First-principles data

Ca2NiRhGa [Imm2]; DFT-r2SCAN; unscreened plasma energy of free electrons: 4.74 eV; least unscreened plasma energy over polarisations: 3.57 eV; lowest plasmon: 7.91 eV; plasmonic quality −ε1/ε2 at 633 nm: 0.04; sunlight absorbed by an opaque piece: 43 %; daylight through a 10 nm film: 34 %
Sr3TiGe2O9 [P-3m1]; DFT-r2SCAN; hydrostatic bulk modulus: 193 GPa
nickel rhodium selenide Ni<sub>2</sub>RhSe<sub>4</sub> [Imma]; DFT-r2SCAN; field gradient Vzz (Rh): -3.77 ×10²¹ V/m²; field gradient's asymmetry (Rh): 0.13
BaAu<sub>2</sub>SiSe<sub>3</sub>S [P1], for T = 600 K; r²SCAN+rVV10; median speed (heat carriers along the best direction): 1.1 km/s; median lifetime (heat carriers along the best direction): 3.6 ps
GaAlAsP [R3m]; DFT-r2SCAN; hole Frohlich coupling: 0.255; hole polaron binding: 12 meV; hole polaron mass: 0.47 m_e; mean longitudinal polar phonon: 47 meV
LaPdGaAl [R3m]; optB88-vdW; formation energy: -0.7 eV/atom
Rb2HfAs2S6 [P-3]; DFT-HSE06; computed least direct gap: 2.69 eV; computed band gap with spin-orbit coupling: 2.65 eV; computed least direct gap with spin-orbit coupling: 2.68 eV
ordered LaCsSe<sub>0.25</sub>S<sub>0.75</sub>Te [R3m]; DFT-HSE06; density: 4.810 g/cm³; mean distance to the nearest neighbour: 3.197 Å; lattice constant a: 9.084 Å; lattice constant c: 25.69 Å; mean distance from Se to its 3 nearest neighbours: 3.057 Å; mean distance from S to its 3 nearest neighbours: 2.946 Å
Ni5SiP [P4/mmm]; DFT-r2SCAN; states at the Fermi level per eV per atom of its element (Ni 3d): 0.62; states at the Fermi level per eV per atom of its element (Si 3p): 0.45; states at the Fermi level per eV per atom of its element (P 3p): 0.31
ordered AgInSe<sub>0.5</sub>S<sub>1.5</sub> [C2], hole self-trapping; r²SCAN+rVV10 (remark: no self-trapped carrier was found); trapping energy: 0.00 eV
MoPt3Cu2 [P4/mmm]; DFT (LDA); density of states within about 0.4 eV of the Fermi level: 0.677 states/eV per atom
VWSe<sub>2</sub>Te<sub>2</sub> [P-6m2]; r²SCAN+rVV10+SOC; density of states within about 0.2 eV of the Fermi level: 0.071 states/eV per atom; largest spin moment on one atom: 1.104 μB; largest orbital moment on one atom, in size: 0.001 μB